First-principles data

| formula | symmetry | theory | remark | result |
|---|---|---|---|---|
| Br₄KPbRb | I4mm, No. 107 | r2SCAN+SOC | - | SOC-induced valence-band spin splitting 4 meV; α (VB spin splitting) 0.25 eV Å; spin splitting Δ_CB 7 meV; linear spin-splitting coefficient of the conduction band 0.45 eV Å |
| Rb2PdC2 | P-3m1 | r²SCAN | - | maximum phonon frequency 1863 cm-1; average phonon frequency 295 cm-1; first-moment Debye temperature 566 K; maximum phonon gap width Δω_max 1267 cm-1; ZPVE 54.8 meV per atom; constant-volume specific heat capacity at 298 K 0.350 kJ/(kg K) |
| Tb3InN | Pm-3m | r²SCAN | 4f levels left out | theoretical band-gap energy 0.00 eV |
| F₆KPuRb₂ | P2₁/c, No. 14 | r2SCAN+U | - | E_hull 30 meV per atom; crystallographic density D_x 4.53 g/cm³ |